First-principles data

Q: What does r2SCAN with HSE06 band edges give for P-site Si in RhSbP [P2_1/c]?
A: The ε(0/1-) − E_v is 0.01 eV and the E_c − ε(0/1-) is 0.73 eV.

Task: estimate the HSE06 result for Se-site F in PtSnSe [Pca2_1] (remark: further charges may be stable).
Answer: ε(1+/0) − E_v 0.64 eV and E_c − ε(1+/0) 0.00 eV